First-principles data

DFT-LDA gives PbSe (space group R-3m) (remark: doubtful: it relaxed to a cell whose proportions differ from the given one's by over 8%) a unit cell volume (hexagonal axes, 12 atoms) of 347.9 Å³.